Calculated properties

Q: What does r2SCAN give for Ba2Pd5P (I4mm)?
A: The wavelength (dip in reflectance) is 410 nm and the reflectance (dip in reflectance) is 36 %.

Task: estimate the r²SCAN+rVV10 result for TiSbS4 (C2/m).
Answer: wavelength (dip in reflectance) 540 nm and reflectance (dip in reflectance) 26 %